Formula	Symmetry	Functional	Remark	Result
orthorhombic CaDy2Ta2WN6	Cmcm	DFT-HSE06	4f levels left out	theoretical direct gap Eg^dir 0.90 eV
chalcopyrite ZnGeSb2	I-42d	r2SCAN with spin-orbit coupling	-	signed inversion gap at the r2SCAN level (positive if normal, negative if inverted) 0.05 eV
monoclinic C10H6B2F4N4	C2/m	r2SCAN+D3(BJ)	-	shortest H nearest-neighbour distance 1.063 angstrom; longest center-to-vertex distance in the H coordination polyhedron 1.077 angstrom
monoclinic BaFe4Ti2O11	C2/c	r2SCAN+U	-	conduction-band effective mass along b 2.3 m0; electron effective mass me* at 17° to [101] 3.5 m0; electron effective mass me* at 25° to [10−1] 5.1 m0